Simulation summary

Q: What does r2SCAN shifted to the HSE06 gap with spin–orbit coupling give for cesium bismuth bromide perovskite?
A: The refractive index at long wavelengths is 2.12, the electronic permittivity is 4.51, the refractive index at 589 nm is 2.37, the birefringence at long wavelengths is 0.001, the birefringence at 589 nm is 0.016 and the onset of direct absorption at 1 per μm is 2.42 eV.

Q: What does r2SCAN meta-GGA give for Tb2FeSi2 [C2/m]?
A: The mean Bader basin volume (Tb) is 18.0 Å³, the mean Bader basin volume (Fe) is 15.8 Å³ and the mean Bader basin volume (Si) is 23.0 Å³.

Task: estimate the r2SCAN meta-GGA result for VCrAlC [P-6m2].
Answer: log moment slope with log volume 2.45 and hydrostatic bulk modulus 168 GPa
In experiments on VCrAlC (MAX 211, P63/mmc), the bulk modulus is 219 GPa (anvil cell compression).

Q: What does r2SCAN, for the best-conducting or the mean polarisation give for TiNb3S8 [P2/m] (remark: above a zero of ε1 at 2.56 eV that is too damped to count)?
A: The energy of the lowest plasmon for the best-conducting or the mean polarisation is 21.63 eV.

Q: What does r2SCAN+U give for Cu2MgMn4(PO4)6 [P1]?
A: The energy above hull is 61 meV/atom and the density is 3.55 g/cm³.

Q: What does r2SCAN meta-GGA give for BaMn2AsP [I4mm]?
A: The energy above hull is 3 meV/atom, the cohesive energy is 3.97 eV/atom and the density is 5.25 g/cm³.

Task: estimate the r2SCAN+U result for K3CuZn2F9 [C2/m].
Answer: energy above hull 7 meV/atom and density 4.04 g/cm³

Task: estimate the r2SCAN meta-GGA result for Hf3FeSi3 [C2/m].
Answer: formation energy -0.78 eV per atom

Q: What does SCAN give for cuprostibite (dicopper antimonide)?
A: The formation energy is 0.00 eV per atom.
Measurements on Cu2Sb (P4/nmm) find a formation enthalpy of -12.6 kJ/mol (γ).

Task: estimate the r2SCAN meta-GGA result for NaCu2O2 [Pnma].
Answer: rms displacement along one axis at 298 K (Na) 0.101 Å, rms displacement along one axis at 298 K (Cu) 0.093 Å and rms displacement along one axis at 298 K (O) 0.089 Å

Q: What does r2SCAN meta-GGA give for Pd2Pt3Zn [Fddd]?
A: The interband ε2 (0.5 eV) is 207, the interband ε2 (0.75 eV) is 105, the interband ε2 (1 eV) is 55, the interband ε2 (1.25 eV) is 39, the interband ε2 (1.5 eV) is 27 and the interband ε2 (2 eV) is 19.

Task: estimate the r2SCAN meta-GGA result for La2BiO2 [I4/mmm].
Answer: bulk modulus 64 GPa

Q: What does phonons at Γ and the response to a field (r2SCAN) give for In2SbP [I-42d]?
A: The static permittivity, as AMSET was given it is 15.5 and the polar phonon's effective energy is 32 meV.

Q: What does r2SCAN with HSE06 band edges give for an In vacancy defect in InGa2N3 [Cmc2_1] (remark: further charges may be stable)?
A: The unpaired electrons (charge +3) is 0.00, the unpaired electrons (charge 0) is 3, the unpaired electrons (charge -1) is 2, the unpaired electrons (charge -2) is 1 and the unpaired electrons (charge -3) is 0.00.

Q: What does PBEsol+U give for monoclinic double perovskite Sr2CrSbO6 [C2/m] (ferromagnetic alignment)?
A: The calculated band gap is 1.55 eV.

Q: What does r2SCAN+rVV10 shifted to the HSE06 gap give for ZrGeTeSe3 [Cmc2_1]?
A: The refractive index at long wavelengths is 3.07, the electronic permittivity is 9.40, the refractive index at 589 nm is 3.59, the birefringence at long wavelengths is 0.279, the birefringence at 589 nm is 0.630 and the onset of direct absorption at 1 per μm is 1.76 eV.

Q: What does r2SCAN meta-GGA give for YRu2As2 [I4/mmm]?
A: The volume is 17.5 Å³ per atom.

Q: What does HSE12s give for Fe3Al2Ga [P-3m1]?
A: The density of states within about 0.2 eV of the Fermi level is 0.311 states/eV per atom, the spin polarisation near the Fermi level is -46.19 % and the largest spin moment on one atom is 2.746 μB.

Task: estimate the r2SCAN+U shifted to the HSE06 gap result for CeMgInCl6 [P-31c].
Answer: refractive index at long wavelengths 1.68, electronic permittivity 2.83, refractive index at 589 nm 1.71, birefringence at long wavelengths 0.014, birefringence at 589 nm 0.014 and Abbe number 41

Q: What does r2SCAN with spin–orbit coupling give for Mg3FePd12 [P4/mmm]?
A: The magnetic anisotropy constant is -0.17 MJ/m³, the magnetic anisotropy energy is -0.25 meV per magnetic atom and the spin magnetisation is 0.23 T.

Task: estimate the HSE06 with spin–orbit coupling result for holes in Au2P3 [C2/m].
Answer: highest power factor over relaxation time (with a coefficient of at least 100 microvolt per K, 600 K) 21 ×10¹⁰ W/(m K² s)

Q: What does HSE06 hybrid DFT give for K2NiBr5 [P4/mmm]?
A: The sizes of the largest moments within atomic spheres (Ni) is 1.29 μB.

Q: What does r2SCAN with spin–orbit coupling give for electrons in MgNb4O10 [P1] (remark: The undoped crystal's own electrons and holes change the coefficient by 10 μV/K or more up to 10¹⁹ per cm³ at 600 K and up to 10²⁰ at 900 K, and the second set's often at heavier doping and lower temperature too. Those values hang on the gap, and on giving electrons and holes the same relaxation time. r2SCAN usually makes a gap too narrow. HSE06 gives these bands a gap of 1.26 eV)?
A: The Seebeck coefficient at 600 K (doping 1e+18 per cm³) is -304 μV/K, the Seebeck coefficient at 600 K (doping 1e+19 per cm³) is -455 μV/K, the Seebeck coefficient at 600 K (doping 1e+20 per cm³) is -291 μV/K and the Seebeck coefficient at 600 K (doping 1e+21 per cm³) is -111 μV/K.

Task: estimate the r2SCAN meta-GGA result for zinc-blende AlP [F-43m].
Answer: electron Frohlich coupling 0.273, electron polaron binding 17 meV, electron polaron mass 0.35 m_e, hole Frohlich coupling 0.395, hole polaron binding 25 meV and hole polaron mass 0.71 m_e